DFT results

When C8H8ClN3S in #2 is calculated with r2SCAN+rVV10, the ⟨V_Bader⟩(C) is 9.6 Å³, the ⟨V_Bader⟩(H) is 5.3 Å³, the ⟨V_Bader⟩(N) is 14.5 Å³, the ⟨V_Bader⟩(S) is 32.7 Å³ and the ⟨V_Bader⟩(Cl) is 29.1 Å³.